Computed values

MoPO4 (P-1) by r2SCAN+U => energy advantage of parallel spin alignment over the best alternative arrangement -87 meV per magnetic atom
triclinic Bi8Fe5Cr3O24 (P1, triclinic) by r2SCAN+U => energy advantage of parallel spin alignment over the best alternative arrangement -104 meV per magnetic atom